According to r²SCAN+rVV10, AlBi₃Ca₃ [Cmce, no. 64] has an Al 3p electron count per atom (filled states) of 2.1, a Bi 6s electron count per atom (filled states) of 1.7, a normalized first moment of the occupied Bi 6s projected density of states about the VBM of -10.62 eV, a Bi 6p electron count per atom (filled states) of 4.5 and a normalized first moment of the occupied Bi 6p projected density of states about the VBM of -1.87 eV. At the r²SCAN level, Al₂CaPdPt [P4/nmm, no. 129] shows a σ_abs/V for a small spherical nanoparticle in water at λ = 400–700 nm of 30 μm²/μm³ and a σ_abs/V for a small spherical nanoparticle in water at λ = 700–1350 nm of 4.0 μm²/μm³. At the r²SCAN + SOC level, Ba₂Se₅Te [Cm, no. 8] (remark: The undoped crystal's own electrons and holes change the coefficient by 10 μV/K or more up to 10¹⁸ per cm³ at 600 K and up to 10¹⁹ at 900 K, and the second set's often at heavier doping and lower temperature too. Those values, of which some even have their sign reversed, hang on the gap, and on giving electrons and holes the same relaxation time. r2SCAN usually makes a gap too narrow. HSE06 gives these bands a gap of 0.99 eV) shows an undoped electrical conductivity over relaxation time at 300 K of 1.7e-05 ×10¹⁸ per Ω m s, an undoped electrical conductivity over relaxation time at 600 K of 0.022 ×10¹⁸ per Ω m s and an undoped electrical conductivity over relaxation time at 900 K of 0.33 ×10¹⁸ per Ω m s. According to GGA-PBEsol, Ga3Al3N5As [P3m1] has a lowest q = 0 optical phonon frequency ν_opt (minus sign if imaginary) of 47.78 cm-1. According to GGA-PBEsol, half-Heusler GaPtTa has a lowest q = 0 optical phonon frequency ν_opt (minus sign if imaginary) of 174.1 cm-1 and a refractive index difference ne − no of 0.000. At the r²SCAN level, C15 Laves phase CeMg₂ [Fd-3m, no. 227] shows a Vzz at the Mg nucleus of 0.73 ×10²¹ V/m², a magnesium electric field gradient (EFG) asymmetry parameter of 0.16, a Mg quadrupolar coupling magnitude of 3.51 MHz and a maximum magnesium nuclear quadrupole resonance (NQR) frequency of 1.05 MHz. At the r²SCAN+rVV10 with HSE06 band edges level, R-3m Pt₃Te₄(0001) on a R-3m sodium lutetium sulfide (0001) substrate (remark: this method failed a lab check: a barrier's change between two metals on one substrate) shows a barrier height ΦBn of 2.92 eV and a barrier height ΦBp of 0.328 eV. According to r²SCAN, TaMo3Ga2C2 [P3m1] has a density of states at the Fermi level with spin-orbit coupling of 0.52 per eV per atom. At the r²SCAN level, the dilute limit of Sr doping in MnP-type NiSi (remark: it replaces Si) shows a solution enthalpy at the solid solubility limit of 3.97 eV and a ΔV on adding the solute of 17.1 Å³ per solute atom. According to HSE06, Sn on As's site in orpiment (As2S3) [P21/c] (site 4e at 0.38 0.18 0.01) has a (+/0) donor level above the valence band of 0.80 eV, a (+/0) donor level below the conduction band of 1.92 eV, a (0/-) acceptor level above the valence band of 1.06 eV and a (0/-) acceptor level below the conduction band of 1.66 eV. According to r²SCAN+rVV10, Cl₆Pb₂Pd [P2₁/c, no. 14] has a normalized first moment of the occupied Cl 3p projected density of states about the VBM of -2.66 eV. At the r²SCAN+rVV10 with HSE06 band edges level, P-4m2 CdZnTe2(100) [zincblende (110)] on Pm-3m CsPbF3(100) shows a valence band discontinuity ΔEv (positive if higher in the film) of -0.48 eV.